Computed values

Task: estimate the HSE06 result for a (100) slab of HfGe$_{2}$O$_{6}$ (C2/c) (terminated by O over O and Ge, from the bulk band edges).
Answer: surface electron affinity 3.37 eV

Task: estimate the r2SCAN+rVV10 result for the (20-1) surface of TeSe5 (C2) (ending in half a plane of Se over Se and Se, from the bulk band edges).
Answer: surface electron affinity 4.27 eV

Q: What does HSE06 give for the (10-14) surface of TlErS2 (R-3m) (ending in S over TlEr, from the bulk band edges) (remark: 4f levels left out)?
A: The surface electron affinity is 2.56 eV.

Task: estimate the HSE06 result for the (11-20) surface of BaMoSbO6 (P312) (5.4 Å film) (remark: doubtful).
Answer: surface electron affinity 5.03 eV